PET-OMAD-S (machine-learned potential) predicts that cadmium germanium arsenide (CdGeAs2) (space group Amm2, No. 38) has a formation energy from the elements of 0.03 eV/atom. In experiments on CdGeAs2 (I-42d), the formation enthalpy is -64.8 kJ/mol.
r2SCAN predicts that TaNiB (space group Pnma, No. 62) has a formation energy from the elements of -0.67 eV/atom.